Simulation summary

Within r²SCAN, Mg2MnPt9 in P4/mmm, no. 123 is found to have a states at the Fermi level per eV per atom of its element (Mn 3d) of 0.26 and a states at the Fermi level per eV per atom of its element (Pt 5d) of 0.84.